DFT results

Within HSE, Ir3Zn [No. 123] (remark: doubtful: it includes the strain energy of another functional's geometry) is found to have a formation energy from the elements of -0.09 eV atom⁻¹.
Within r²SCAN, Sc2CuAg3 [No. 99] is found to have a formation energy from the elements of -0.26 eV atom⁻¹.
Within r2SCAN+U, a random alloy of Ni2Si0.5Fe0.5O4 [Fd-3m] is found to have a formation energy from the elements of -1.68 eV atom⁻¹.
Within MS-PBEl, Sc3AlN [No. 194] is found to have a formation energy from the elements of -0.93 eV atom⁻¹.
Within r2SCAN+U, ilmenite NiTiO3 [R-3] is found to have a formation energy from the elements of -2.48 eV atom⁻¹. Experiment gives NiTiO3 (R-3) a formation enthalpy of -1202.4 kJ/mol (298 K).
Within r2SCAN+rVV10, kyawthuite (BiSbO4) [No. 15] is found to have a formation energy from the elements of -1.59 eV atom⁻¹.
SrRhNiGa2 [No. 119] was studied in PET-OMat-S (machine-learned potential), where its formation energy from the elements equals -0.52 eV atom⁻¹.
A random mixed crystal of Gd0.5Er0.5VO4 [No. 141] was studied in r²SCAN, where its formation energy from the elements equals -3.28 eV atom⁻¹.
Within r²SCAN, Na2Pd3Sn2 [R-3m] is found to have a formation energy from the elements of -0.45 eV atom⁻¹.
La2Pd6AlB [No. 166] was studied in r²SCAN, where its formation energy from the elements equals -0.77 eV atom⁻¹.
NaLiReBr6 [No. 163] was studied in r2SCAN+rVV10, where its formation energy from the elements equals -1.01 eV atom⁻¹.
C9H12Cl2N4 [No. 2] was studied in r2SCAN+rVV10, where its formation energy from the elements equals -0.17 eV atom⁻¹.
In2Ga2AlN5 [No. 119] was studied in PET-OMat-S (machine-learned potential), where its formation energy from the elements equals -0.43 eV atom⁻¹.
Within GGA-PBEsol, B3AlP3As [No. 25] is found to have a formation energy from the elements of -0.21 eV atom⁻¹.
Within HSE, ZrTiNi4Si4 [No. 65] is found to have a formation energy from the elements of -0.76 eV atom⁻¹.
Within r²SCAN, La2ScAlO [No. 123] is found to have a formation energy from the elements of -1.44 eV atom⁻¹.